HISS predicts that CaLa2Pt3 (space group P4/mmm, #123) has a volume of the unit cell of 141.9 Å³, a number of formula units Z of 1 and a volume per atom of 23.65 Å³.
HSE06 gives K2ZrBr5Cl (space group I4mm, #107) a volume of the conventional unit cell (18 atoms) of 611.0 Å³.
PET-OMAD-S (machine-learned potential) predicts that SnCP2H5I3 (space group Amm2, #38) (remark: doubtful: it relaxed to a cell whose proportions differ from the given one's by over 8%) has a volume of the conventional unit cell (24 atoms) of 545.3 Å³.
r2SCAN gives NiZnAl2 (space group P4/mmm, #123) a cell volume of 54.04 Å³ and a number of formula units Z of 1.
PBEsol predicts that Nb3B4 (space group Immm) has a unit cell volume of 143.9 Å³ and a number of formula units Z of 2.
r2SCAN predicts that Bi2O2Se (space group I4/mmm) has a cell volume of 186.2 Å³, a number of formula units Z of 2 and a volume per atom of 18.62 Å³.
PBEsol gives Ta2CrWN2 (space group P4mm, #99) a volume of the unit cell (6 atoms) of 69.18 Å³.
LDA gives RuCoNiSi6 (space group Imm2) a volume of the conventional unit cell (Z = 2) of 237.3 Å³.
r2SCAN gives Tl2Mn2ThSe5 (space group C2/m, #12) a volume of the conventional unit cell of 584.0 Å³ and a number of formula units Z of 2.
r2SCAN+U gives Cr(SO4)F (space group P-1, #2) a volume of the unit cell (Z = 2) of 163.8 Å³ and a volume per atom of 11.70 Å³.
GFN1-xTB (tight binding) predicts that SnSi6C (space group P-42m, #111) has a unit cell volume (Z = 1) of 157.8 Å³.
PBEsol predicts that body-centered cubic Na has a cell volume V (2 atoms) of 72.68 Å³.